SG4 predicts that a neutral Al-on-Zn antisite in Mg6ZnAl (P-6m2) (48-atom cell, from the pure elements) has an energy of formation of 0.16 eV.
LDA gives a V$_\text{N}^{0}$ center (site 1 of 5) in AsGa$_5$InN$_5$ (Cm) (36-atom cell, from the pure elements) (remark: doubtful: it includes the strain energy of another functional's geometry) an energy of formation of 2.17 eV.
SG4 gives a V$_\text{In}^{0}$ center in AsGa$_3$InSb$_3$ (Pmm2) (32-atom cell, from the pure elements) an energy of formation of 1.77 eV.
PBEsol gives a V$_\text{Hg}^{0}$ center (site 1 of 2) in Cd$_3$Hg$_2$Te$_5$ (Cm) (30-atom cell, from the pure elements) (remark: doubtful) an energy of formation of 1.67 eV.
PET-OMat-S (machine-learned potential) gives a V$_\text{Y}^{0}$ center (next to 2 P and 3 S) in P$_3$S$_4$Y$_8$ (C2/m) (30-atom cell, from the pure elements) an energy of formation of 2.59 eV.
AM05 predicts that a V$_\text{Sn}^{0}$ center (2-fold site) in CaFeSn$_3$ (I4mm) (25-atom cell, from the pure elements) (remark: doubtful: it includes the strain energy of another functional's geometry) has an energy of formation of 1.81 eV.
r²SCAN gives a neutral Ni vacancy in Y10NiAl3 (P63/mmc) (Ni-rich) an energy of formation of 1.50 eV.
SOGGA gives a neutral gold vacancy (V_Au) in tetragonal Mg₄AuCu (I422) (48-atom cell, from the pure elements) (remark: doubtful: it includes the strain energy of another functional's geometry) an energy of formation of 2.05 eV.